Calculated properties

Formula & Space group & Method & Remark & Result \\
\hline
Na2Mn(CO3)2 & R-3m & r2SCAN+U & - & formation energy per atom -1.88 eV atom⁻¹ \\
CN/F/P-terminated 3C-SiC(111) (C face, θ = 1/3 each) & - & VASP (HSE06) & - & IE 9.93 eV; Eea 7.68 eV \\
MoSeTe & P6̄m2, #187 & rSCAN & doubtful: it includes the strain energy of another functional's geometry & formation energy per atom -0.51 eV atom⁻¹ \\
ScMn₂Ni₄Si₂ & I4/mmm, #139 & DFT (r2SCAN) & - & V/N 12.9 Å³ per atom \\